Simulation summary

formula & space group & functional & result \\
\hline
PbLaBiO$_4$ & I4mm, no. 107 & r2SCAN meta-GGA & density 8.02 g/cm³; energy above competing phases 52 meV/atom \\
PuAsTe & P4/nmm, no. 129 & r²SCAN+rVV10 & density 9.66 g/cm³; energy above competing phases 22 meV/atom; cohesive energy 4.23 eV/atom; states at Fermi level 0.38 per eV per atom \\
BaZr2S3 & P-3m1 & r²SCAN+rVV10 & density 5.41 g/cm³; energy above competing phases 235 meV/atom; cohesive energy 5.76 eV/atom; states at Fermi level 0.50 per eV per atom \\
Li$_4$O(SO$_4$) & F$\bar{4}$3m, no. 216 & r²SCAN+rVV10 & density 1.99 g/cm³; energy above competing phases 81 meV/atom; cohesive energy 4.35 eV/atom \\
CaSiH$_6$ & R$\bar{3}$, no. 148 & GGA-PBE & density 1.76 g/cm³; energy above competing phases 44 meV/atom; cohesive energy 2.68 eV/atom \\
Sc$_5$ZrSi$_4$ & P4/m, no. 83 & GGA-PBE & density 3.70 g/cm³; energy above competing phases 75 meV/atom; cohesive energy 5.23 eV/atom; states at Fermi level 1.03 per eV per atom \\
potassium trichlorostannate (KSnCl$_3$) & Pnma, no. 62 & r²SCAN+rVV10 & density 2.95 g/cm³; energy above competing phases 30 meV/atom; cohesive energy 3.30 eV/atom \\
Ce$_2$SbN & R$\bar{3}$m, no. 166 & r2SCAN meta-GGA & density 7.32 g/cm³; energy above competing phases 294 meV/atom; cohesive energy 5.08 eV/atom; states at Fermi level 0.72 per eV per atom \\
NaLiO$_6$ & I$\bar{4}$2d, no. 122 & r2SCAN meta-GGA & density 2.16 g/cm³; energy above competing phases 141 meV/atom; cohesive energy 3.03 eV/atom \\
CoPdZn$_2$ & Fm$\bar{3}$m, no. 225 & GGA-PBEsol & density 9.81 g/cm³; states at Fermi level 0.48 per eV per atom \\
TiIrGe & Pnma, no. 62 & r2SCAN meta-GGA & density 11.36 g/cm³; energy above competing phases -74 meV/atom; cohesive energy 5.99 eV/atom; states at Fermi level 0.77 per eV per atom \\
Li$_3$GdF$_6$ & P4/nmm, no. 129 & r²SCAN+rVV10 & density 4.73 g/cm³; cohesive energy 5.08 eV/atom \\
Nb$_8$C$_7$ & P4$_3$32, no. 212 & r2SCAN meta-GGA & density 7.60 g/cm³; energy above competing phases -6 meV/atom; cohesive energy 7.67 eV/atom; states at Fermi level 0.29 per eV per atom \\
Pb$_3$HS$_3$Br & Cm, no. 8 & r²SCAN+rVV10 & density 6.34 g/cm³; cohesive energy 3.40 eV/atom \\
Cs$_2$SrCaBr$_6$ & P2$_1$/c, no. 14 & r²SCAN+rVV10 & density 3.82 g/cm³; energy above competing phases 11 meV/atom; cohesive energy 3.73 eV/atom \\
CaMg$_2$ & P6$_3$/mmc, no. 194 & GGA-PBEsol & density 1.778 g/cm³; mean distance to the nearest neighbour 3.225 Å; mean distance from the Ca site to its 16 nearest neighbours 3.653 Å \\